DFT results

| crystal | symmetry | functional | remark | result |
|---|---|---|---|---|
| La2Pd4Al3Sn | #115 | r²SCAN | metallic, and in good metals electrons carry most of the heat | Pugh ratio (K/G) 4.49; longitudinal speed of sound 4.29 km s⁻¹; transverse elastic wave velocity v_t 1.78 km s⁻¹; average sound velocity 2.01 km s⁻¹; Debye temperature 219 K; κ_L,min 0.58 W/m·K |
| Hf3Rh2Si3 | Cmcm | r²SCAN | - | V_zz at the Rh nucleus -2.16 ×10²¹ V/m²; η_Q(Rh) 0.72 |